Computed values

1. In2GaBi (P4/mmm): r2SCAN+rVV10 average volume of indium atoms by Bader partitioning 25.1 Å3, average volume of gallium atoms by Bader partitioning 22.2 Å3, average volume of bismuth atoms by Bader partitioning 30.6 Å3
2. WNbSrBaO₆ (F4̄3m, No. 216): r2SCAN+U average volume of barium atoms by Bader partitioning 21.1 Å3, average volume of strontium atoms by Bader partitioning 16.9 Å3, average volume of niobium atoms by Bader partitioning 8.9 Å3, average volume of tungsten atoms by Bader partitioning 12.0 Å3, average volume of oxygen atoms by Bader partitioning 12.8 Å3
3. Al₄NiLu (Cmcm, No. 63): r2SCAN average volume of lutetium atoms by Bader partitioning 15.4 Å3, average volume of nickel atoms by Bader partitioning 27.6 Å3, average volume of aluminum atoms by Bader partitioning 14.0 Å3
4. Sc₄Sb₂PSe (P2/m, No. 10): r2SCAN average volume of scandium atoms by Bader partitioning 11.6 Å3, average volume of antimony atoms by Bader partitioning 36.1 Å3, average volume of phosphorus atoms by Bader partitioning 29.9 Å3, average volume of selenium atoms by Bader partitioning 30.1 Å3